| crystal | symmetry | method | result |
|---|---|---|---|
| HfTiN2 | P-6m2 | SevenNet-0 (machine-learned potential) | volume of the unit cell 42.86 Å³; number of formula units Z 1; volume per atom 10.71 Å³ |
| CaPt3Ge | P4mm | r²SCAN | volume of the unit cell (5 atoms) 92.55 Å³ |
| Ba3 O8 V2 | R-3m | PBE0 | cell volume (hexagonal axes) 619.7 Å³; number of atoms in the cell 39 |
| Au4 Ge2 Zn1 | P4/mmm | r²SCAN | unit cell volume (Z = 1) 127.0 Å³ |
| hexagonal close-packed Pd | - | EAM (force field) | unit cell volume (2 atoms) 29.39 Å³ |
| Fe2 Mn1 P6 | P2/m | PBE | conventional cell volume (Z = 2) 232.6 Å³ |
| Am1 Li1 O4 Si1 | P2_1/c | r²SCAN | unit cell volume 356.7 Å³; number of formula units Z 4; volume per atom 12.74 Å³ |
| Al1 N1 Ti1 | I-4m2 | PET-OMAD-S (machine-learned potential) | unit cell volume 139.4 Å³; number of atoms in the cell 12 |